When Ga2 O4 Se1 Ti1 (P1, No. 1) is calculated with r2SCAN+U+rVV10, the magnetic moment per formula unit is 0.00 μB.
When As1 Ba2 N1 Ni1 (P4/mmm, No. 123) is calculated with r2SCAN, the net magnetisation per formula unit is 0.13 Bohr magnetons.
We ran r2SCAN on Cu4 Ge2 Zr3 (P-62m, No. 189) and found that its total magnetic moment per formula unit is 0.00 μB.
We ran r2SCAN on Ce1 N4 Nb2 (Pnma, No. 62) and found that its total spin moment is 0.00 μB per formula unit.
We ran r2SCAN on YRh6Ge4 (P-6m2) and found that its magnetic moment is 0.00 μB/formula unit.
When Br2 O1 S1 (P21/c, No. 14) is calculated with r2SCAN+D4, the total spin moment is 0.00 μB/formula unit.
When Ca1 Fe1 O2 (I41/amd, No. 141) is calculated with HSE06, the net magnetic moment is 0.00 μB/formula unit.
We ran r2SCAN on As1 Dy15 O24 (P1, No. 1) (remark: 4f moments left out) and found that its magnetic moment is 0.00 μB/formula unit.
We ran r2SCAN on K1 O10 Tl7 U2 (Cm, No. 8) and found that its total magnetic moment is 0.00 μB per formula unit.
When Pd5TlAs (P4/mmm) is calculated with PBE, the net moment is 0.00 μB/formula unit.
We ran PBE on Ba3 O9 Ta1 Ti2 (P4/mmm, No. 123) (remark: another spin order may be lower) and found that its total spin moment is 0.53 μB/formula unit.
We ran HISS on fct iron platinum and found that its magnetic moment per formula unit is 3.70 μB.
When Cl2 O3 Sb2 Zn1 (Pnma, No. 62) is calculated with optB86b-vdW, the magnetic moment is 0.00 μB/formula unit.
When Mg1 Nd2 O2 Se2 (P42/nmc, No. 137) is calculated with PBE (remark: 4f moments left out), the total magnetic moment is 0.00 μB/formula unit.
When PuF3 (P63/mmc) is calculated with PBEsol+SOC, the net magnetic moment is 4.65 μB/formula unit.
When FeRu5Al4 (P4/mmm) is calculated with r2SCAN, the net moment is 0.00 μB/formula unit.
When Mn1 Ni2 Pd1 (I4/mmm, No. 139) is calculated with WC (remark: another spin order may be lower), the net magnetisation per formula unit is 4.95 Bohr magnetons.
We ran r2SCAN+U on trippkeite copper(II) metaarsenite (remark: the magnetic order is undecided) and found that its magnetic moment per formula unit is 1.00 μB.
When Al8 Be8 N24 Ru1 Si7 (P1, No. 1) is calculated with r2SCAN, the net magnetisation per formula unit is 0.00 Bohr magnetons.
When Mn1 Pt5 (Cmmm, No. 65) is calculated with LDA, the magnetic moment is 4.38 μB per formula unit.
When Al1 Pd4 (P213, No. 198) is calculated with r2SCAN+rVV10, the magnetic moment is 0.00 μB per formula unit.
When As1 I3 Zn3 (Cmc21, No. 36) is calculated with r2SCAN, the net moment per formula unit is 0.00 μB.
When Co1 Fe2 Pd1 (Cmmm, No. 65) is calculated with TPSS (remark: another spin order may be lower), the magnetic moment per formula unit is 7.42 μB.
When Cu1 S2 Y1 (Pnma, No. 62) is calculated with r2SCAN, the total spin moment is 0.00 μB per formula unit.
When Fe21 Ga7 O40 (P1, No. 1) is calculated with r2SCAN, the net magnetisation per formula unit is 61.00 Bohr magnetons.
When C16H20MnN8O6 (P-1, No. 2) is calculated with r2SCAN+rVV10, the magnetic moment is 5.00 μB per formula unit.
We ran r2SCAN+rVV10 on Ga2 Mo1 (Cmcm, No. 63) and found that its net moment per formula unit is 0.00 μB.
We ran r2SCAN+rVV10 on HfWAs4 (Cm) and found that its magnetic moment is 0.00 μB per formula unit.
We ran PBE+U on Cs3 F9 V2 (P63/mmc, No. 194) (remark: another spin order may be lower) and found that its total spin moment per formula unit is 4.00 μB.
We ran r2SCAN on B4 Bi1 Lu1 O12 Sc2 (P1, No. 1) and found that its net magnetisation per formula unit is 0.00 Bohr magnetons.
When Co1 Na1 Ni2 O6 (C2/m, No. 12) is calculated with r2SCAN+rVV10, the magnetic moment per formula unit is 0.00 μB.
We ran r2SCAN on KAlO2 (R-3m) and found that its net magnetic moment is 0.00 μB/formula unit.